Compound; Symmetry; Theory; Result
CaLaAgSe3; P21/m; DFT (r2SCAN); "unit cell volume 325.7 Å³; number of atoms in the cell 12"
beta′-AlNi2Ti; -; MACE-MPA-0 (machine-learned potential); "unit cell volume 203.4 Å³; number of formula units Z 4; volume per atom 12.71 Å³"
silver aluminum gallium telluride (Ag2AlGaTe4); P21, no. 4; DFT (PBEsol); "unit cell volume 462.2 Å³; number of formula units Z 2; volume per atom 28.89 Å³"
KLi2Sb; Fm-3m; DFT (PBEsol); unit cell volume (Z = 4) 362.2 Å³
magnesium platinum zinc silicide (Mg3Pt2ZnSi2); P3m1, no. 156; DFT (r2SCAN); "unit cell volume 130.5 Å³; number of formula units Z 1; volume per atom 16.31 Å³"
potassium palladium selenide (K2PdSe2); Immm, no. 71; r²SCAN+rVV10; unit cell volume (Z = 2) 264.3 Å³
cesium lead tin iodide (CsPbSnI5); Fmmm, no. 69; DFT (PBE); "unit cell volume 2852 Å³; number of atoms in the cell 64"
Pb3HgSe4; R-3m; DFT (PBE); "unit cell volume (hexagonal axes) 685.0 Å³; number of formula units Z 3"
Pd-Ni compound Pd3Ni; P63/mmc, no. 194; DFT (PBEsol); unit cell volume (Z = 2) 109.9 Å³
Hf-Re-Rh compound Hf2ReRh; P4/mmm, no. 123; r²SCAN-L; "unit cell volume 69.52 Å³; number of formula units Z 1"
Hf-Ag compound Hf2Ag; I4/mmm, no. 139; DFT (PBEsol); "unit cell volume 119.0 Å³; number of atoms in the cell 6"
NaI; P63/mmc; r²SCAN+rVV10; "unit cell volume 131.0 Å³; number of formula units Z 2"
As2S4Sr; P1, no. 1; DFT (PBEsol); "unit cell volume 174.4 Å³; number of atoms in the cell 7; volume per atom 24.91 Å³"
C40H32N2O2; C2, no. 5; r²SCAN+rVV10; "unit cell volume 1421 Å³; number of atoms in the cell 152"
Ge3Ir3PdSi; Pm, no. 6; MACE-MPA-0 (machine-learned potential); unit cell volume (8 atoms) 125.6 Å³
β-O2Pb; -; DFT (PBEsol); unit cell volume (Z = 2) 84.88 Å³